First-principles data

| Compound | Space group | Case | Method | Calculated band gap [eV] |
|---|---|---|---|---|
| Sc5In3N | I4/mcm | no spin | DFT (PBE) | 0.00 |